We ran revTPSS on tetragonal LiTaN2 (I-42d, no. 122) and found that its electron band mass is 0.49 m_0.